At the r²SCAN level, Ca3Ga4Si2 (space group C2/m) shows a plasma frequency of 2.79 eV, a root mean square (RMS) electron velocity on the Fermi surface of 4.34 ×10⁵ m/s, a bulk resistivity × electron mean free path of 29.8 ×10⁻¹⁶ Ω m², a plasma frequency along the direction where it is lowest of 2.18 eV, a maximum Drude plasma frequency of 3.42 eV and a resistivity–mean free path product along the best axis of 21.1 ×10⁻¹⁶ Ω m².
At the r²SCAN level, Li15Pd4 (space group I-43d) shows a plasma frequency of 3.08 eV, a root mean square (RMS) electron velocity on the Fermi surface of 4.45 ×10⁵ m/s and a bulk resistivity × electron mean free path of 24.3 ×10⁻¹⁶ Ω m².
At the r²SCAN level, Ru2Ir (space group Pnma) shows a plasma frequency of 7.35 eV, a root mean square (RMS) electron velocity on the Fermi surface of 6.02 ×10⁵ m/s, a bulk resistivity × electron mean free path of 5.88 ×10⁻¹⁶ Ω m², a plasma frequency along the direction where it is lowest of 6.78 eV, a maximum Drude plasma frequency of 8.27 eV and a resistivity–mean free path product along the best axis of 4.48 ×10⁻¹⁶ Ω m².
According to r²SCAN, Sc2MgIn5 (space group Pbam) has a plasma frequency of 4.62 eV, a root mean square (RMS) electron velocity on the Fermi surface of 7.06 ×10⁵ m/s, a bulk resistivity × electron mean free path of 17.5 ×10⁻¹⁶ Ω m², a plasma frequency along the direction where it is lowest of 4.30 eV, a maximum Drude plasma frequency of 4.82 eV and a resistivity–mean free path product along the best axis of 15.4 ×10⁻¹⁶ Ω m².
According to r²SCAN, TaNbGaC (space group P63mc) has a plasma frequency of 4.71 eV, a root mean square (RMS) electron velocity on the Fermi surface of 5.54 ×10⁵ m/s, a bulk resistivity × electron mean free path of 13.5 ×10⁻¹⁶ Ω m², a plasma frequency along the direction where it is lowest of 2.76 eV, a maximum Drude plasma frequency of 5.43 eV and a resistivity–mean free path product along the best axis of 10.5 ×10⁻¹⁶ Ω m².
According to r2SCAN+rVV10, SnBiAsS (space group Pmm2) has a plasma frequency of 1.93 eV, a root mean square (RMS) electron velocity on the Fermi surface of 7.85 ×10⁵ m/s, a bulk resistivity × electron mean free path of 112 ×10⁻¹⁶ Ω m², a plasma frequency along the direction where it is lowest of 0.95 eV, a maximum Drude plasma frequency of 3.03 eV and a resistivity–mean free path product along the best axis of 51.5 ×10⁻¹⁶ Ω m².
According to r²SCAN, Yb4Rh7As6 (space group Im-3m) has a plasma frequency of 2.10 eV, a root mean square (RMS) electron velocity on the Fermi surface of 1.32 ×10⁵ m/s and a degree of spin polarization of the current of 22 %.
At the r²SCAN level, ScMgZrZn (space group P4mm) shows a plasma frequency of 2.79 eV, a root mean square (RMS) electron velocity on the Fermi surface of 3.57 ×10⁵ m/s, a bulk resistivity × electron mean free path of 23.6 ×10⁻¹⁶ Ω m², a plasma frequency along the direction where it is lowest of 2.58 eV, a maximum Drude plasma frequency of 3.17 eV and a resistivity–mean free path product along the best axis of 17.9 ×10⁻¹⁶ Ω m².
At the r²SCAN level, TaRh5Al4 (space group P4/mmm) shows a plasma frequency of 4.59 eV, a root mean square (RMS) electron velocity on the Fermi surface of 6.67 ×10⁵ m/s, a bulk resistivity × electron mean free path of 17.1 ×10⁻¹⁶ Ω m², a plasma frequency along the direction where it is lowest of 4.37 eV, a maximum Drude plasma frequency of 4.69 eV and a resistivity–mean free path product along the best axis of 16.2 ×10⁻¹⁶ Ω m².
At the r2SCAN+rVV10 level, Au3Ga2Te4 (space group C2/c) shows a plasma frequency of 1.35 eV, a root mean square (RMS) electron velocity on the Fermi surface of 3.97 ×10⁵ m/s, a bulk resistivity × electron mean free path of 117 ×10⁻¹⁶ Ω m², a plasma frequency along the direction where it is lowest of 0.53 eV, a maximum Drude plasma frequency of 2.17 eV and a resistivity–mean free path product along the best axis of 48.3 ×10⁻¹⁶ Ω m².
At the r²SCAN level, BaCu2Si3 (space group Cmcm) shows a plasma frequency of 3.63 eV, a root mean square (RMS) electron velocity on the Fermi surface of 5.20 ×10⁵ m/s, a bulk resistivity × electron mean free path of 21.3 ×10⁻¹⁶ Ω m², a plasma frequency along the direction where it is lowest of 2.82 eV, a maximum Drude plasma frequency of 4.07 eV and a resistivity–mean free path product along the best axis of 16.6 ×10⁻¹⁶ Ω m².
According to r²SCAN, CeAuGe (space group P63mc) has a plasma frequency of 0.56 eV, a root mean square (RMS) electron velocity on the Fermi surface of 1.87 ×10⁵ m/s, a bulk resistivity × electron mean free path of 339 ×10⁻¹⁶ Ω m², a plasma frequency along the direction where it is lowest of 0.32 eV, a maximum Drude plasma frequency of 0.65 eV and a resistivity–mean free path product along the best axis of 264 ×10⁻¹⁶ Ω m².
According to r²SCAN, NbNi9Si2 (space group P4/mmm) has a plasma frequency of 2.19 eV, a root mean square (RMS) electron velocity on the Fermi surface of 2.43 ×10⁵ m/s, a bulk resistivity × electron mean free path of 26.5 ×10⁻¹⁶ Ω m², a plasma frequency along the direction where it is lowest of 1.12 eV, a maximum Drude plasma frequency of 2.56 eV and a resistivity–mean free path product along the best axis of 19.8 ×10⁻¹⁶ Ω m².
At the r²SCAN level, MgZrPd6 (space group P4/mmm) shows a plasma frequency of 4.37 eV, a root mean square (RMS) electron velocity on the Fermi surface of 4.22 ×10⁵ m/s, a bulk resistivity × electron mean free path of 12.5 ×10⁻¹⁶ Ω m², a plasma frequency along the direction where it is lowest of 3.60 eV, a maximum Drude plasma frequency of 4.71 eV and a resistivity–mean free path product along the best axis of 11.5 ×10⁻¹⁶ Ω m².
According to r²SCAN, Sr3Pt2Sn7 (space group Cmmm) has a plasma frequency of 4.25 eV, a root mean square (RMS) electron velocity on the Fermi surface of 6.15 ×10⁵ m/s, a bulk resistivity × electron mean free path of 17.9 ×10⁻¹⁶ Ω m², a plasma frequency along the direction where it is lowest of 2.80 eV, a maximum Drude plasma frequency of 4.90 eV and a resistivity–mean free path product along the best axis of 14.2 ×10⁻¹⁶ Ω m².
At the r²SCAN level, La2ScHfPt2 (space group Ibam) shows a plasma frequency of 3.56 eV, a root mean square (RMS) electron velocity on the Fermi surface of 3.50 ×10⁵ m/s, a bulk resistivity × electron mean free path of 14.8 ×10⁻¹⁶ Ω m², a plasma frequency along the direction where it is lowest of 3.19 eV, a maximum Drude plasma frequency of 4.08 eV and a resistivity–mean free path product along the best axis of 11.9 ×10⁻¹⁶ Ω m².
At the r²SCAN level, CaMgAuIn (space group Cmc21) shows a plasma frequency of 4.31 eV, a root mean square (RMS) electron velocity on the Fermi surface of 6.52 ×10⁵ m/s, a bulk resistivity × electron mean free path of 18.5 ×10⁻¹⁶ Ω m², a plasma frequency along the direction where it is lowest of 3.57 eV, a maximum Drude plasma frequency of 4.77 eV and a resistivity–mean free path product along the best axis of 15.5 ×10⁻¹⁶ Ω m².
At the r²SCAN level, Y2RhPt9 (space group P4/mmm) shows a plasma frequency of 3.72 eV, a root mean square (RMS) electron velocity on the Fermi surface of 3.22 ×10⁵ m/s, a bulk resistivity × electron mean free path of 13.6 ×10⁻¹⁶ Ω m², a plasma frequency along the direction where it is lowest of 2.31 eV, a maximum Drude plasma frequency of 4.26 eV and a resistivity–mean free path product along the best axis of 10.9 ×10⁻¹⁶ Ω m².
At the r²SCAN level, AuZn6Ga12 (space group R-3) shows a plasma frequency of 5.15 eV, a root mean square (RMS) electron velocity on the Fermi surface of 8.10 ×10⁵ m/s, a bulk resistivity × electron mean free path of 16.1 ×10⁻¹⁶ Ω m², a plasma frequency along the direction where it is lowest of 4.99 eV, a maximum Drude plasma frequency of 5.43 eV and a resistivity–mean free path product along the best axis of 14.8 ×10⁻¹⁶ Ω m².
At the r²SCAN level, VRuB2 (space group Pmc21) shows a plasma frequency of 3.03 eV, a root mean square (RMS) electron velocity on the Fermi surface of 2.27 ×10⁵ m/s, a bulk resistivity × electron mean free path of 13.5 ×10⁻¹⁶ Ω m², a plasma frequency along the direction where it is lowest of 2.57 eV, a maximum Drude plasma frequency of 3.37 eV and a resistivity–mean free path product along the best axis of 10.4 ×10⁻¹⁶ Ω m².
At the r²SCAN level, HfAuAl2 (space group P4/mmm) shows a plasma frequency of 5.54 eV, a root mean square (RMS) electron velocity on the Fermi surface of 7.54 ×10⁵ m/s, a bulk resistivity × electron mean free path of 12.7 ×10⁻¹⁶ Ω m², a plasma frequency along the direction where it is lowest of 5.35 eV, a maximum Drude plasma frequency of 5.91 eV and a resistivity–mean free path product along the best axis of 11.0 ×10⁻¹⁶ Ω m².
According to r²SCAN, Sc6PdSn2 (space group P-62m) has a plasma frequency of 2.94 eV, a root mean square (RMS) electron velocity on the Fermi surface of 3.33 ×10⁵ m/s, a bulk resistivity × electron mean free path of 21.1 ×10⁻¹⁶ Ω m², a plasma frequency along the direction where it is lowest of 1.26 eV, a maximum Drude plasma frequency of 4.77 eV and a resistivity–mean free path product along the best axis of 8.45 ×10⁻¹⁶ Ω m².
At the r2SCAN+rVV10 level, La6PTe3S2 (space group C2/m) shows a plasma frequency of 2.55 eV, a root mean square (RMS) electron velocity on the Fermi surface of 4.41 ×10⁵ m/s, a bulk resistivity × electron mean free path of 35.4 ×10⁻¹⁶ Ω m², a plasma frequency along the direction where it is lowest of 1.71 eV, a maximum Drude plasma frequency of 2.91 eV and a resistivity–mean free path product along the best axis of 28.3 ×10⁻¹⁶ Ω m².
According to r²SCAN, FeNp2N3 (space group Immm) has a plasma frequency of 2.89 eV, a root mean square (RMS) electron velocity on the Fermi surface of 2.69 ×10⁵ m/s, a bulk resistivity × electron mean free path of 19.5 ×10⁻¹⁶ Ω m², a plasma frequency along the direction where it is lowest of 2.22 eV, a maximum Drude plasma frequency of 3.84 eV and a resistivity–mean free path product along the best axis of 14.5 ×10⁻¹⁶ Ω m².
At the r²SCAN level, Sc3Rh (space group Pnma) shows a plasma frequency of 1.79 eV, a root mean square (RMS) electron velocity on the Fermi surface of 1.79 ×10⁵ m/s, a bulk resistivity × electron mean free path of 29.9 ×10⁻¹⁶ Ω m², a plasma frequency along the direction where it is lowest of 1.67 eV, a maximum Drude plasma frequency of 2.00 eV and a resistivity–mean free path product along the best axis of 24.3 ×10⁻¹⁶ Ω m².
At the r²SCAN level, Ca6Ag5Ge (space group Cmmm) shows a plasma frequency of 3.84 eV, a root mean square (RMS) electron velocity on the Fermi surface of 5.12 ×10⁵ m/s, a bulk resistivity × electron mean free path of 18.8 ×10⁻¹⁶ Ω m², a plasma frequency along the direction where it is lowest of 3.79 eV, a maximum Drude plasma frequency of 3.88 eV and a resistivity–mean free path product along the best axis of 18.5 ×10⁻¹⁶ Ω m².
According to r²SCAN, LaCu2Ga (space group R-3m) has a plasma frequency of 4.81 eV, a root mean square (RMS) electron velocity on the Fermi surface of 5.12 ×10⁵ m/s, a bulk resistivity × electron mean free path of 12.4 ×10⁻¹⁶ Ω m², a plasma frequency along the direction where it is lowest of 3.56 eV, a maximum Drude plasma frequency of 5.33 eV and a resistivity–mean free path product along the best axis of 10.9 ×10⁻¹⁶ Ω m².
According to r²SCAN, WRh2Pt4 (space group C2/m) has a plasma frequency of 4.14 eV, a root mean square (RMS) electron velocity on the Fermi surface of 3.56 ×10⁵ m/s, a bulk resistivity × electron mean free path of 11.4 ×10⁻¹⁶ Ω m², a plasma frequency along the direction where it is lowest of 3.80 eV, a maximum Drude plasma frequency of 4.45 eV and a resistivity–mean free path product along the best axis of 10.1 ×10⁻¹⁶ Ω m².
According to r²SCAN, EuMgSi (space group Pnma) has a plasma frequency of 1.19 eV, a root mean square (RMS) electron velocity on the Fermi surface of 1.78 ×10⁵ m/s, a bulk resistivity × electron mean free path of 67.1 ×10⁻¹⁶ Ω m², a plasma frequency along the direction where it is lowest of 1.05 eV, a maximum Drude plasma frequency of 1.41 eV and a resistivity–mean free path product along the best axis of 47.7 ×10⁻¹⁶ Ω m².
According to r²SCAN, YCu2Sn2 (space group P21/m) has a plasma frequency of 4.67 eV, a root mean square (RMS) electron velocity on the Fermi surface of 7.63 ×10⁵ m/s, a bulk resistivity × electron mean free path of 17.8 ×10⁻¹⁶ Ω m², a plasma frequency along the direction where it is lowest of 4.09 eV, a maximum Drude plasma frequency of 5.12 eV and a resistivity–mean free path product along the best axis of 15.2 ×10⁻¹⁶ Ω m².
According to r²SCAN, ordered AuIn0.5Ga0.5 (space group C2/m) has a plasma frequency of 8.42 eV, a root mean square (RMS) electron velocity on the Fermi surface of 13.1 ×10⁵ m/s, a bulk resistivity × electron mean free path of 9.50 ×10⁻¹⁶ Ω m², a plasma frequency along the direction where it is lowest of 7.94 eV, a maximum Drude plasma frequency of 8.78 eV and a resistivity–mean free path product along the best axis of 8.94 ×10⁻¹⁶ Ω m².
At the r²SCAN level, FePd6Cu2 (space group C2/m) shows a plasma frequency of 4.22 eV, a root mean square (RMS) electron velocity on the Fermi surface of 4.61 ×10⁵ m/s, a bulk resistivity × electron mean free path of 16.2 ×10⁻¹⁶ Ω m², a plasma frequency along the direction where it is lowest of 3.94 eV, a maximum Drude plasma frequency of 4.69 eV and a resistivity–mean free path product along the best axis of 14.8 ×10⁻¹⁶ Ω m².